Computed values

Compound & Symmetry & System & Functional & Remark & Result \\
\hline
ClNa$_{6}$O$_{5}$P & F$\bar{4}$3m & - & the Bethe-Salpeter equation (on r2SCAN's bands) & - & BSE binding energy of the lowest singlet exciton 1.047 eV; singlet–triplet energy gap ΔE$_{ST}$ 154.0 meV; oscillator strength of the first bright exciton along its strongest polarization direction 1.1 per nm³; total oscillator strength of the lowest bright exciton 1.09 per nm³; energy of the first non-dark singlet exciton relative to the lowest singlet 0.000 meV; splitting between the lowest singlet and the lowest bright exciton 0.000 meV \\
Cd2SeS & P3m1 & Se on Cd's site, site 1b at 1/3 2/3 0.48 & r2SCAN+rVV10 with HSE06 band edges & further charges may be stable & ZPL (e⁻ capture at q = +1) 1.11 eV; relaxation energy for electron capture in charge state +1 0.53 eV; average phonon energy for electron capture in charge state +1 20 meV; lower bound on the Huang–Rhys factor S for electron capture in charge state +1 26.0; classical electron capture barrier for charge state +1 0.16 eV; emission peak energy for radiative electron capture in charge state +1 0.58 eV \\
C18H38FeN14Ni & P-1 & - & r2SCAN+rVV10 & - & site-projected magnetic moment of Ni 1.59 Bohr magnetons \\
B$_{6}$Ir$_{9}$La$_{2}$ & P6/mmm & - & r²SCAN & - & DOS(E$_{F}$) 0.22 per eV per atom \\
InPt$_{2}$U$_{2}$ & P4/mbm & - & PBEsol & not the ground state & average volume per atom 21.1 Å³/atom \\
Ba$_{6}$Pt$_{2}$Rh & Pnnm & - & r²SCAN & - & elastic shear modulus 9.1 GPa; modulus of elasticity in tension 23.9 GPa; Poisson ratio (ν) 0.31; D$_{calc}$ 5.62 g/cc; inverse volume compressibility 20.2 GPa; A^U 0.26 \\
L10 TiGa & P4/mmm & - & r²SCAN & - & bulk modulus K 128 GPa \\
Cu$_{5}$MgS$_{5}$Se & P3m1 & - & r²SCAN & - & average volume per atom 18.5 Å³/atom \\
Ag$_{2}$AsCuSe$_{4}$ & I$\bar{4}$ & - & r2SCAN + spin-orbit coupling & The undoped crystal's own electrons and holes change the coefficient by 10 μV/K or more up to 10¹⁹ per cm³ at 300 K, up to 10²⁰ at 600 K and up to 10²⁰ at 900 K, and the second set's often at heavier doping and lower temperature too. Those values, of which some even have their sign reversed, hang on the gap, and on giving electrons and holes the same relaxation time. r2SCAN can close a real gap. HSE06 gives these bands a gap of 0.41 eV & intrinsic σ/τ along the a axis at 300 K 0.64 ×10¹⁸ per Ω m s; intrinsic σ/τ along the a axis at 600 K 2.7 ×10¹⁸ per Ω m s; intrinsic σ/τ along the a axis at 900 K 6.4 ×10¹⁸ per Ω m s; undoped electrical conductivity over relaxation time along the c axis at 300 K 0.94 ×10¹⁸ per Ω m s; undoped electrical conductivity over relaxation time along the c axis at 600 K 2.7 ×10¹⁸ per Ω m s; undoped electrical conductivity over relaxation time along the c axis at 900 K 5.4 ×10¹⁸ per Ω m s \\
Cl$_{6}$PuTl$_{3}$ & P2$_{1}$/c & - & r2SCAN+rVV10 shifted to the HSE06 gap & - & n (λ = 589 nm, E nearly ⊥ ab) 1.85; 589 nm refractive index along an indicatrix axis inclined at 5° to a 1.87; n$_{b}$(589 nm) 1.88 \\
BaSn$_{2}$Zn & Cmcm & - & r²SCAN & - & reflection dip wavelength λ$_{dip}$ 480 nm; reflectance at the local minimum of the reflection spectrum 47 % \\
KNdTe$_{2}$(10$\bar{1}$1) [R$\bar{3}$m]/InP(110) [F$\bar{4}$3m] junction & - & - & r2SCAN+rVV10 with HSE06 band edges & 4f levels left out & valence band discontinuity ΔE$_{v}$ (positive if higher in the film) 0.255 eV; conduction band discontinuity ΔE$_{c}$ (positive if higher in the film) 0.463 eV \\
NO$_{3}$PSr$_{2}$ & Pnma & V$_{\mathrm{O}}$ center, 8d site (0.23, 0.53, 0.33) & r2SCAN with HSE06 band edges & further charges may be stable & ZPL (e⁻ capture at q = +1) 3.48 eV; relaxation energy for electron capture in charge state +1 1.40 eV; average phonon energy for electron capture in charge state +1 70 meV; lower bound on the Huang–Rhys factor S for electron capture in charge state +1 20.0; classical electron capture barrier for charge state +1 0.78 eV; emission peak energy for radiative electron capture in charge state +1 2.09 eV \\
WFeB & Pnma & - & r²SCAN & - & bulk modulus K 286 GPa \\
C$_{15}$H$_{10}$ClN$_{3}$O$_{5}$ & P$\bar{1}$ & - & r2SCAN+rVV10 & - & nearest-neighbour bond length d(C–Cl) 1.73 Å \\
Pt$_{5}$Si$_{2}$Y$_{2}$ & P4/mmm & neutral V$_{\mathrm{Pt}}$ center (next to 2 Si), cell size N$_{atoms}$ = 36 & r2SCAN-L & - & DOS within ~0.4 eV of E$_{F}$ 0.380 states/eV per atom \\
Co$_{3}$La$_{2}$ & Cmce & - & r²SCAN & - & product of resistivity and electron mean free path along the least favourable axis 61.5 ×10⁻¹⁶ Ω m² \\
Ba2LaMg & P4mm & - & r²SCAN & - & μ$_{0M}$ 0.044 T; spin polarization at E$_{F}$ 44 % \\
Ni3Pd & I4/mmm & - & r²SCAN & - & elastic shear modulus 80 GPa \\
NSeTa & R$\bar{3}$m & - & r2SCAN+rVV10 & - & V$_{zz}$(Ta) -4.91 ×10²¹ V/m²; Ta-site field-gradient asymmetry parameter 0.00; magnitude of e²qQ/h at the Ta site 377 MHz; max. NQR freq. (Ta) 80.7 MHz; V$_{zz}$(N) -1.01 ×10²¹ V/m²; N-site field-gradient asymmetry parameter 0.00 \\
CsH$_{2}$IS & P2$_{1}$/m & Te$_{\mathrm{I}}$ center, 1/6 substitution & r²SCAN & - & unit-cell edge length a 5.622 Å; cell parameter along the b axis 10.70 Å; unit-cell parameter c 5.811 Å; mean dopant–neighbour distance over the 2 closest atoms 2.676 Å; relative change in mean atomic volume -0.119 % \\
MgSnN2 & I-42d & - & r²SCAN & - & V$_{zz}$(N) -4.67 ×10²¹ V/m²; N-site field-gradient asymmetry parameter 0.83; magnitude of e²qQ/h at the N site 2.31 MHz; max. NQR freq. (N) 2.21 MHz \\
CuMo$_{3}$Na$_{4}$O$_{12}$ & P$\bar{1}$ & - & r2SCAN shifted to the HSE06 gap & - & energy at which direct absorption first reaches 1 per micrometre 3.99 eV; calculated optical absorption onset relative to E$_{g}$ 0.01 eV; energy at which direct absorption first reaches 10 per micrometre 5.93 eV; direct absorption coefficient at 589 nm 0.00 per μm; η$_{max}$ of an ideal 0.5 μm thick solar cell (direct transitions only) 0.0 % \\
CsCoMo2O8 & C2/m & - & r2SCAN+U & - & average volume per atom 17.5 Å³/atom \\